Calculated properties

Within MACE-MPA-0 (machine-learned potential), Br2Cl2HfI2Zr (space group C2) (remark: doubtful: it includes the strain energy of another functional's geometry) is found to have a ΔH_mix relative to HfZrI4Cl2 (C2) and HfZrBr4Cl2 (C2) of -6.698 meV per atom.